DFT results

| formula | symmetry | method | result |
|---|---|---|---|
| CaPt$_3$O$_4$ | #223 | r2SCAN | shortest Pt–O distance 2.05 angstrom; shortest Ca–O distance 2.51 angstrom |
| HfPdAs | #139 | r2SCAN | ε$_2$^inter(3 eV) 13; ε$_2$^inter(5 eV) 10 |